{"formula": "Pb₄V₂O₄(Se₂O₅)(SeO₃)₄", "sg": "Fdd2", "xc": "PBE", "unit cell volume [Å³]": 4385, "number of formula units Z": 8}
{"formula": "barium copper phosphide (BaCuP)", "sg": "P6₃/mmc", "xc": "optB88-vdW", "unit cell volume (6 atoms) [Å³]": 142.8}